Calculated properties

At the r²SCAN+U level, orthorhombic CaV2O5 (Cmcm, orthorhombic) (remark: elastically unstable) shows a volumetric mass density of 3.20 g/cm^3.
At the r²SCAN+rVV10 level, CdTe (110) (F-43m) on HgCdO2 (100) (C2/m) shows a work of separation W_sep of 0.71 J/m², a shortest distance across the interface of 2.28 Å and an interface dipole barrier of 0.29 eV.
At the r²SCAN and r²SCAN+rVV10 level, BiScS2 (P1) shows an electronic contribution to the dielectric constant of 10.3, an ionic contribution to the dielectric constant of 10.7, an optical refractive index of 3.22, a birefringence of 0.578, a normal-incidence reflectivity from ε∞ of 0.276 and an αe of 18.1 Å³ per formula unit.
At the r²SCAN with HSE06 band edges level, H(i) in triclinic Ga27As26N (P1, triclinic) shows a no-phonon line energy for hole trapping by the defect in charge state 0 of 0.86 eV, a dFC (hole capture, initial charge state 0) of 0.44 eV, an average phonon energy for hole capture in charge state 0 of 47 meV, a classical hole capture barrier (q = 0) of 0.11 eV, an emission peak energy for radiative hole capture in charge state 0 of 0.43 eV and a luminescence band width at room temperature for capture of a hole by the defect with charge 0 of 0.40 eV.
At the HSE06 level, the Te 3d5/2 level in tetragonal BiGaTeCl4 (I-4, tetragonal) shows a BE relative to the VBM of 568.37 eV.
According to r²SCAN, orthorhombic Y2Pt2Si3 (Cmcm, orthorhombic) has a V/N of 17.9 Å³ per atom.
At the r²SCAN with HSE06 band edges level, Ge(Zn) in stannite-type Cu2ZnGeSe4 (remark: further charges may be stable) shows a no-phonon line energy for hole trapping by the defect in charge state 0 of 0.43 eV, a dFC (hole capture, initial charge state 0) of 0.19 eV, an average phonon energy for hole capture in charge state 0 of 20 meV, a lower limit of the Huang-Rhys parameter for hole capture at q = 0 of 9.4, a classical hole capture barrier (q = 0) of 0.08 eV and an emission peak energy for radiative hole capture in charge state 0 of 0.24 eV.
According to PET-OMAD-S (machine-learned potential), hexagonal TiPdAl (P6_3/mmc, hexagonal) has a V/N of 14.9 Å³ per atom.
According to r²SCAN, rhombohedral Zr2CO (R3m, rhombohedral) has a dNN(Zr–C) of 2.23 Å and a dNN(Zr–O) of 2.40 Å.
At the HSE06+BSE level, monoclinic C14H24Ge2 (C2/m, monoclinic) shows a ground-state direct-exciton binding energy of 2.415 eV and a refractive index n at 589 nm with electron-hole interaction of 1.748.
According to r²SCAN, orthorhombic TiNb3Ga4 (Pmn2_1, orthorhombic) has a reflectance at a wavelength of 450 nm of 51 %, a reflectance at a wavelength of 550 nm of 54 %, a reflectance at a wavelength of 633 nm of 56 % and a reflectance at a wavelength of 650 nm of 56 %.
At the r²SCAN level, rhombohedral KTlO2 (R-3m, rhombohedral) (remark: without LO-TO splitting) shows a highest Γ-point phonon frequency of 430 cm⁻¹.
At the r²SCAN level, tetragonal Ba2ZnGa3Sn4 (P-4m2, tetragonal) (remark: metallic, and in good metals electrons carry most of the heat) shows a bulk/shear modulus ratio of 2.04, a longitudinal wave velocity of 3.53 km s⁻¹, a S-wave velocity VS of 1.92 km s⁻¹, an average sound velocity of 2.14 km s⁻¹, a θD of 213 K and a minimum lattice thermal conductivity κ_min of 0.46 W/(m·K).
At the r²SCAN level, trigonal PdPtAl3 (P3m1, trigonal) shows a reflectance at a wavelength of 450 nm of 40 %, a reflectance at a wavelength of 550 nm of 53 %, a reflectance at a wavelength of 633 nm of 46 % and a reflectance at a wavelength of 650 nm of 45 %.
According to r²SCAN, orthorhombic LaMnSi2 (100) (Cmcm, orthorhombic) (LaMnSi2 termination above LaMnSi2) has a μ_loc (topmost Mn atoms) of 3.66 μ_B.
According to HSE06, rhombohedral Ca2Rh3In (R-3m, rhombohedral) has a frequency of the lowest Γ-point optical mode (negative values denote imaginary frequencies) of 70.60 cm⁻¹.
According to r²SCAN, hexagonal Zr3B4S (P-6m2, hexagonal) has a net magnetic moment μ of 0.00 μB per atom.
At the r²SCAN+rVV10 with HSE06 band edges level, the HfGe2 (010) (Cmcm)/SiC (110) (F-43m) interface (remark: this method failed a lab check: a barrier's change between two metals on one substrate) shows a Schottky barrier Φn of 0.460 eV and a Schottky barrier Φp of 1.76 eV.
According to r²SCAN, orthorhombic YRu2GeC (Cmcm, orthorhombic) has an elastic stiffness constant C11 of 229 GPa, an elastic stiffness constant C12 of 142 GPa, an elastic stiffness constant C13 of 134 GPa, an elastic stiffness constant C22 of 315 GPa, an elastic stiffness constant C23 of 124 GPa and an elastic stiffness constant C33 of 298 GPa.
At the r²SCAN level, monoclinic Zn3TiN2 (Cm, monoclinic) (no spin) shows a ΔHf of -0.63 eV atom⁻¹.
At the r²SCAN+U level, monoclinic CuFeAu2O6 (C2/c, monoclinic) shows an electron DOS mass mde of 9.9 m0, a conduction band effective density of states Nc at room temperature of 7.8e+20 per cm³, a spacing of the two lowest conduction bands in the spin channel of the CBM of 0.24 eV, an effective hole mass of 2.4 m0, a m*_DOS,h of 3.8 m0 and a NV (300 K) of 1.9e+20 per cm³.
According to r²SCAN+U+rVV10 shifted to the HSE06 gap, monoclinic FeAlBr6 (Cm, monoclinic) has an index of refraction for b-polarized light (589 nm) of 1.83, a refractive index at 589 nm for light polarized at 4° to a of 1.99 and a refractive index n for 589 nm light polarised almost normal to the a–b plane of 2.06.
At the r²SCAN level, Zr2V2C3 (C2/m) shows a worst-axis resistivity scaling figure of merit ρ0 × λ of 18.5 ×10⁻¹⁶ Ω m².
According to r²SCAN+rVV10, trigonal Bi2Ge2Te5 has a theoretical energy gap of 0.74 eV.
At the r²SCAN level, trigonal Sc3Ag2Zn (P-3m1, trigonal) shows an intraband plasma frequency of 4.21 eV, a root-mean-square Fermi velocity of 4.48 ×10⁵ m/s, a product of resistivity and mean free path of 13.1 ×10⁻¹⁶ Ω m², a plasma frequency along the direction where it is lowest of 3.89 eV, a maximum Drude plasma frequency of 4.36 eV and a ρ0λ along the best axis of 12.3 ×10⁻¹⁶ Ω m².
At the r²SCAN with HSE06 band edges level, V(Ge) in tetragonal SrGe2P2 (P4_2mc, tetragonal) (site 4e at 0.33 0.5 0.37) (remark: further charges may be stable) shows a luminescence band width at room temperature for capture of a hole by the defect with charge -4 of 0.27 eV.
At the r²SCAN level, cubic Pd2PtSb (F-43m, cubic) shows an orbital-resolved DOS at EF for Pd 4d (eV⁻¹ per Pd atom) of 0.33, an orbital-resolved DOS at EF for Pt 5d (eV⁻¹ per Pt atom) of 0.42, an orbital-resolved DOS at EF for Sb 5s (eV⁻¹ per Sb atom) of 0.20 and an orbital-resolved DOS at EF for Sb 5p (eV⁻¹ per Sb atom) of 0.41.
At the r²SCAN + SOC level, holes in hexagonal K4I2O9 (P6_3/mmc, hexagonal) (remark: The holes are so heavy that they may hop rather than move in bands, which the calculation assumes) shows a thermopower at 600 K for a doping level of 1e+18 cm⁻³ of 735 μV K⁻¹, a thermopower at 600 K for a doping level of 1e+19 cm⁻³ of 537 μV K⁻¹, a thermopower at 600 K for a doping level of 1e+20 cm⁻³ of 338 μV K⁻¹ and a thermopower at 600 K for a doping level of 1e+21 cm⁻³ of 135 μV K⁻¹.
According to r²SCAN, tetragonal Fe6GaSi (P4/mmm, tetragonal) has a net magnetic moment μ of 1.82 μB per atom.
At the G0W0 from r²SCAN level, monoclinic InNbMoO7 (P2_1/m, monoclinic) shows a theoretical fundamental band gap from G₀W₀ of 3.72 eV.
According to r²SCAN, CaGeO3 perovskite (Pnma, orthorhombic) (-1.5% biaxial strain in the (100) plane) (remark: without LO-TO splitting) has a highest Γ-point phonon frequency of 817 cm⁻¹.
At the r²SCAN level, monoclinic LiCaGaN2 (P2_1/c, monoclinic) shows a ⟨V_Bader⟩(Li) of 3.0 Å3, a ⟨V_Bader⟩(Ca) of 11.8 Å3, a ⟨V_Bader⟩(Ga) of 10.2 Å3 and a ⟨V_Bader⟩(N) of 16.8 Å3.